Calculated properties

Task: estimate the GFN1-xTB (tight binding) result for MoWS4 (P-6m2) (remark: doubtful: it relaxed to a cell whose proportions differ from the given one's by over 8%).
Answer: volume of the conventional unit cell 103.8 Å³ and number of formula units Z 1

Task: estimate the DFT-PBEsol result for FeB-type TiSi.
Answer: volume of the conventional unit cell (Z = 4) 116.3 Å³ and volume per atom 14.53 Å³

Q: What does MACE-MPA-0 (machine-learned potential) give for CuNb2O6 (P-1, #2) (remark: not the ground state)?
A: The volume of the conventional unit cell (Z = 1) is 117.4 Å³.

Q: What does MS-PBEl give for Hf2Zr4RuSn2 (Amm2, #38)?
A: The volume of the conventional unit cell is 385.9 Å³ and the number of formula units Z is 2.